Simulation summary

Ho₂Ru₃Ge₅ in Ibam, no. 72; r2SCAN meta-GGA; (ρλ)_max (worst transport axis) 223 ×10⁻¹⁶ Ω m²
CuAl₂AsSe₂ in I4̄m2, no. 119, evaluated at temperature T = 600 K; r2SCAN meta-GGA; size of cubic forces relative to harmonic forces in per cent for classical thermal motion 26; percentage contribution of four-phonon processes to the scattering of heat-carrying phonons 27; percentage contribution of tunneling to thermal conductivity 4
ZrNi5Al4 in P4/mmm; r2SCAN meta-GGA; net magnetization 0.034 T; degree of spin polarisation at the Fermi energy 2 %
Cs₄La₃PuS₈ in R3̄m, no. 166; r²SCAN+rVV10 shifted to the HSE06 gap; zero-frequency electronic refractive index 2.08; ε∞ 4.31; refractive index n (λ = 589 nm) 2.15; Δn (long-wavelength limit) 0.089; Δn(589 nm) 0.113; direct absorption onset at α = 1 μm⁻¹ 2.80 eV
Ag₂HgSnSe₂S₂ in Fmm2, no. 42; HSE06 with spin–orbit coupling; effective mass of electrons 0.11 m_e
ordered EuZnSi₀.₅Ge₀.₅ in P6̄m2, no. 187, (1,1) superlattice; MACE-MPA-0 (machine-learned potential); formation energy from the elements -0.5 eV per atom
C₁₆H₁₂N₄O₄Zn in C2/c, no. 15; HSE06 hybrid DFT; calculated band gap 4.0 eV
SrGa₂Se₂S₂ in Cccm, no. 66, evaluated at temperature T = 600 K; r²SCAN+rVV10; lattice contribution to the thermal conductivity along a within one grain of size 100 nm 1.9 W/(m K); b-axis lattice thermal conductivity of a single 100 nm grain 0.98 W/(m K); lattice thermal conductivity along the c axis within a single 100 nm grain 0.89 W/(m K)
CsLiGeF₆ in P312, no. 149; r²SCAN+rVV10; volume 16 Å^3/atom
Ba2Mg3Si4 in C2/m; HSE06 with spin–orbit coupling; 300 K intrinsic carrier concentration 1.6e+20 per cm³; 600 K intrinsic carrier concentration 2.5e+20 per cm³; 900 K intrinsic carrier concentration 3.7e+20 per cm³
Ta₂Mo₅ in I4/mmm, no. 139; DFT-LDA; volume 16 Å^3/atom
C₅H₁₂CuN₂O₄ in P1̄, no. 2; r²SCAN+rVV10; me* (DOS) 17 m_e; NC (300 K) 1.7e+21 per cm³; energy distance to the next-lowest conduction band with the same spin orientation 0.00 eV; density-of-states mass md* for holes 19 m_e; valence-band effective DOS at 300 K 2.1e+21 per cm³; ΔE to next VB (same spin) 0.00 eV
ordered Y₃GeTe₁.₅S₀.₅ in C2/m, no. 12; r²SCAN+rVV10; 400–700 nm absorption cross section per volume of a sphere in water in the small-particle limit 15 μm²/μm³; 700–1350 nm absorption cross section per volume of a sphere in water in the small-particle limit 8.5 μm²/μm³
geikielite (MgTiO₃) in R3̄, no. 148, Pr_{Ti}; r²SCAN, against HSE06's band edges; acceptor CTL w.r.t. VBM 1.63 eV
Sr2FeSbO6 in I4/m, 121Sb Mössbauer spectrum; r2SCAN meta-GGA; isomer shift at Sb nuclei (InSb standard) 8.14 mm/s; nuclear quadrupole coupling constant of antimony -0.36 mm/s; EFG tensor eigenvalue Vzz for Sb 0.82 ×10²¹ V/m²; Sb quadrupolar asymmetry parameter ηQ 0.00
rock salt CaS in Fm3̄m, no. 225; r2SCAN meta-GGA; calculated smallest direct gap 3.63 eV [experiment: smallest direct gap = 5.34 eV (NaCl type, single crystal, 2 K, direct gap at X point)]
LiBaP in P63/mmc; HSE06 hybrid DFT; ε∞ 7.21; refractive index n 2.69; refractive index anisotropy (Δn) 0.207; below-gap reflectance 0.209; optical polarizability 12.3 Å³ per formula unit
MoCrCoIr in Pmmm, no. 47; r2SCAN meta-GGA; 400–700 nm absorption cross section per volume of a sphere in water in the small-particle limit 7.4 μm²/μm³; 700–1350 nm absorption cross section per volume of a sphere in water in the small-particle limit 2.9 μm²/μm³
SnSe in I4/m, +1.6% biaxial strain in the (001) plane, other dimensions held; DFT (PBEsol); harmonic mean of the directional hole effective masses 0.470 m_e; E(ε) − E(0) 1.488 meV per atom; mean biaxial stress (tension positive) 0.475 GPa [experiment: unstrained SnSe (orthorhombic, distorted NaCl, Pnma): hole mass = 0.15 m_e]
HfTiON₂ in I4mm, no. 107; HSE06 hybrid DFT; calculated smallest direct gap 2.54 eV; calculated band gap with SOC 2.14 eV; calculated smallest same-k valence-to-conduction gap with SOC 2.47 eV
O-La-Si glass (18.2 at.% La and 18.2 at.% Si, balance O), N_{O}, site average; HSE06 hybrid DFT (remark: this method failed its lab check; a learned potential made the glass); Hubbard correlation energy U_eff of the center with charge 0 0.25 eV
HfAs₂ in Pnma, no. 62; r²SCAN with spin–orbit coupling (remark: The undoped crystal's own electrons and holes change the coefficient by 10 μV/K or more up to 10²⁰ per cm³ at 300 K, up to 10²⁰ at 600 K and up to 10²¹ at 900 K, and the second set's often at heavier doping and lower temperature too. Those values, of which some even have their sign reversed, hang on the overlap, and on giving electrons and holes the same relaxation time. r2SCAN can close a real gap); intrinsic electrical conductivity divided by the relaxation time at 300 K 46 ×10¹⁸ per Ω m s; intrinsic electrical conductivity divided by the relaxation time at 600 K 50 ×10¹⁸ per Ω m s; intrinsic electrical conductivity divided by the relaxation time at 900 K 56 ×10¹⁸ per Ω m s
(100) PtAu surface in P4/mmm, no. 123; r2SCAN meta-GGA; work function φ 5.4 eV
Na₂Tm₂B₂TeO₁₀ in P2₁/c, no. 14; r2SCAN meta-GGA; average Bader volume per Na atom 8.6 Å3; average Bader volume per Tm atom 12.1 Å3; average Bader volume per B atom 1.5 Å3; average Bader volume per Te atom 8.4 Å3; average Bader volume per O atom 14.6 Å3
Na₂Pd₃Pb₂ in R3̄m, no. 166; HSE06 hybrid DFT; calculated band gap 0.0 eV
Sc2Al2BiSb in I4mm; PET-OMat-S (machine-learned potential) (remark: without LO-TO splitting); ω_max(Γ) 291 cm⁻¹
Sr₃La₄O₉ in R3, no. 146; r2SCAN meta-GGA; average frequency weighted by the Sr partial VDOS 127 cm⁻¹; average frequency weighted by the La partial VDOS 137 cm⁻¹; average frequency weighted by the O partial VDOS 303 cm⁻¹
TiCl₃ in P3₁, no. 144; r²SCAN+U+rVV10; energy above hull (E_hull) 0.0 meV per atom; theoretical density 2.64 g/cm3 [experiment: TiCl3 (hexagonal): density = 2.64 g/cm³ (298 K)]
RuSbTe in Pmn2₁, no. 31; r2SCAN meta-GGA; ε2 at 3 eV excluding the intraband (Drude) term 21; ε2 at 5 eV excluding the intraband (Drude) term 12
Ba₂MgBiSb in Cmc2₁, no. 36, Cr_{Mg}; r²SCAN+rVV10 with HSE06 band edges; charge-state transition level (+/0) referenced to the VBM 0.17 eV; donor ionization energy (+/0) 1.02 eV; acceptor ionization energy (0/-) 0.54 eV; charge-state transition level (0/-) under the CBM 0.66 eV
ScPd₄Au in Cmmm, no. 65; r2SCAN meta-GGA; ε2 at 3 eV excluding the intraband (Drude) term 16; ε2 at 5 eV excluding the intraband (Drude) term 6.5
GeSiS₃ in P2₁/c, no. 14, As_{Ge}, optimal growth conditions for forming the defect; r²SCAN+rVV10 with HSE06 band edges; formation energy for EF in the middle of the band gap 1.25 eV